crystal & symmetry & system & method & remark & result \\
\hline
CdZnS2 & P4/mmm, tetragonal & - & N12 & - & density of states within about 0.2 eV of the Fermi level 0.177 states/eV per atom; mean Fermi velocity 2.829 10⁵ m/s; shear modulus (Hill average) 38.48 GPa; Young's modulus (Hill average) 100.2 GPa; elastic constant C11 137.2 GPa; elastic constant C12 52.56 GPa \\
Mg3In2Ge3 & Immm & on the lattice of Mg3In2Sn3 & WC & doubtful: a control may not isolate what it is meant to, or may not be quite as described & density of states within about 0.2 eV of the Fermi level 0.499 states/eV per atom \\
La2AsSb & P4/mmm, tetragonal & (110) surface plane, thickness t = 18.9 Å & PBEsol & - & density of states within about 0.2 eV of the Fermi level 0.097 states/eV per atom \\
Zr3SSeTe4 & P3m1, trigonal & - & LDA (VWN) & - & density of states within about 0.2 eV of the Fermi level 0.253 states/eV per atom \\
MoVSi2 & P2/m & - & WC & - & density of states within about 0.2 eV of the Fermi level 0.710 states/eV per atom; mean Fermi velocity 5.089 10⁵ m/s \\
KGa6 & Pm-3m, cubic & - & HSE06 & doubtful & density of states within about 0.2 eV of the Fermi level 0.325 states/eV per atom \\
HfTiZn2 & P4mm, tetragonal & - & r2SCAN+SOC & - & density of states within about 0.2 eV of the Fermi level 0.746 states/eV per atom; mean Fermi velocity 3.060 10⁵ m/s \\
MgHf4Zr5 & P4/mmm, tetragonal & - & r2SCAN+rVV10+SOC & - & density of states within about 0.2 eV of the Fermi level 1.223 states/eV per atom \\
CoPtW2P4 & P-3m1, trigonal & with the lattice vectors of CoNiW2P4 & LDA (VWN) & - & density of states within about 0.2 eV of the Fermi level 0.298 states/eV per atom \\
LaNiCu2 & P-1, triclinic & - & HSE06 & - & density of states within about 0.2 eV of the Fermi level 0.390 states/eV per atom \\
LiMg & P-6m2, hexagonal & - & HSE06 & - & density of states within about 0.2 eV of the Fermi level 0.414 states/eV per atom \\
NbLi7 & Fm-3m, cubic & - & LDA & doubtful: a missing or small moment may come from starting with too little spin, or none & density of states within about 0.2 eV of the Fermi level 1.610 states/eV per atom \\